Simulation summary

With HSE, we obtain for a vacancy of Si next to interstitial Li in diamond cubic Si (space group Fd-3m) (remark: shallow levels aren't counted) a maximum stable defect charge q of 1 e.

Calculations on a Si-on-Al substitution next to a Ga-on-Al substitution in theta-aluminium oxide with HSE (remark: shallow levels aren't counted) yield a maximum stable defect charge q of 1 e and a most negative stable charge state of -1 e.

With HSE, we obtain for N on O's site next to Zr on Ga's site in beta-Ga2O3 (space group C2/m) (remark: N_O–Zr_Ga(+5) may not be converged; the host may rearrange around N_O–Zr_Ga(+5); shallow levels aren't counted) a maximum stable defect charge q of 5 e.

Calculations on F on O's site next to a vacancy of Ti in rutile TiO2 (space group P42/mnm) with HSE (remark: sensitive to the host's soft mode; F_O–v_Ti(+2) can rearrange into a lower defect; the host may rearrange around F_O–v_Ti(+2); a lower state of F_O–v_Ti(+2) may be missing; F_O–v_Ti can rearrange into a lower defect; shallow levels aren't counted) yield a maximum stable defect charge q of 2 e.

Calculations on Cl on O's site next to F on O's site in monoclinic ZrO2 (space group P21/c) with HSE (remark: shallow levels aren't counted) yield a maximum stable defect charge q of 4 e and a most negative stable charge state of -2 e.

With HSE, we obtain for a Cd-on-Ga substitution next to an Al-on-Ga substitution in α-gallium(III) nitride (remark: shallow levels aren't counted) a maximum stable defect charge q of 0 e and a most negative stable charge state of -1 e.

With HSE, we obtain for the Li interstitial next to a Mg-on-Si substitution in alpha-quartz silicon dioxide (space group P3$_{2}$21) (remark: the host may rearrange around Mg_Si–Li_i(+2); shallow levels aren't counted) a maximum stable defect charge q of 2 e.

With HSE, we obtain for Al on Si's site next to Ge on Si's site in β-Si3N4 (space group P63/m) (remark: shallow levels aren't counted) a maximum stable defect charge q of 0 e.

Calculations on N on B's site next to interstitial H in h-BN (space group P63/mmc) with HSE (remark: shallow levels aren't counted) yield a maximum stable defect charge q of 1 e.

With HSE, we obtain for C on Si's site next to interstitial N in 4H-SiC (space group P63mc) (remark: the host may rearrange around C_Si–N_i(+3); C_Si–N_i can rearrange into a lower defect; shallow levels aren't counted) a maximum stable defect charge q of 3 e.

With HSE, we obtain for an O vacancy next to a Sn-on-In substitution in InGaZnO$_{4}$ (IGZO) (space group P2/m) (ordered alloy structure) (remark: shallow levels aren't counted) a maximum stable defect charge q of 3 e and a most negative stable charge state of 1 e.

Calculations on a La-on-Hf substitution next to a Ba-on-Hf substitution in monoclinic hafnium dioxide with HSE (remark: the host may rearrange around Ba_Hf–La_Hf(0); shallow levels aren't counted) yield a maximum stable defect charge q of 0 e.

With HSE, we obtain for C on Ge's site next to P on Ge's site in diamond-cubic Ge (space group Fd-3m) (remark: shallow levels aren't counted) a maximum stable defect charge q of 1 e and a most negative stable charge state of -1 e.

With HSE, we obtain for a Si vacancy next to a Sn-on-Ge substitution in zinc-blende SiGe (ordered alloy structure) (remark: shallow levels aren't counted) a maximum stable defect charge q of 1 e and a most negative stable charge state of -2 e.

Calculations on Si on Ge's site next to a vacancy of O in rutile GeO2 (space group P42/mnm) with HSE (remark: shallow levels aren't counted) yield a maximum stable defect charge q of 2 e and a most negative stable charge state of 0 e.

Calculations on a sulfur divacancy in sphalerite (zinc(II) sulfide) with HSE (remark: shallow levels aren't counted) yield a maximum stable defect charge q of 4 e and a most negative stable charge state of -2 e.